First-principles data

Formula & Symmetry & System & Functional & Result \\
\hline
Y8Sn5Ge & I-4 & - & HSE06 hybrid DFT & computed E_gap with SO coupling 0.00 eV \\
PdCu4Au & No. 11 & - & r2SCAN meta-GGA & computed E_gap with SO coupling 0.00 eV \\
La4Ni2Hg3 & No. 10 & - & r2SCAN meta-GGA & computed E_gap with SO coupling 0.00 eV \\
Hf6PtSe2 & No. 189 & - & r2SCAN meta-GGA & computed E_gap with SO coupling 0.00 eV \\
Cu2ZnSn0.125Ge0.875S4 & Pmn21 & random alloy & HSE06 hybrid DFT & computed E_gap with SO coupling 1.69 eV; computed E_g bowing factor 0.13 eV \\
Zr2TaFe & No. 99 & - & r2SCAN meta-GGA & computed E_gap with SO coupling 0.00 eV \\
Ba2PdPaO6 & No. 123 & - & r2SCAN meta-GGA & computed E_gap with SO coupling 0.00 eV \\
Ta6Nb3Ru & No. 11 & - & r2SCAN meta-GGA & computed E_gap with SO coupling 0.00 eV \\
GaSb0.111P0.889 & No. 216 & random solid solution & HSE06 hybrid DFT & computed E_gap with SO coupling 1.93 eV; computed minimum direct band gap 2.42 eV; computed E_g bowing factor 1.50 eV; E_g bowing b including spin-orbit effects 1.77 eV \\
Pd3Bi2 & No. 72 & - & HSE06 hybrid DFT & computed E_gap with SO coupling 0.00 eV \\
Zn2InSn2 & No. 127 & - & r2SCAN meta-GGA & computed E_gap with SO coupling 0.00 eV \\
Ni2PaO6 & C2/m & - & r2SCAN+U & computed E_gap with SO coupling 0.00 eV \\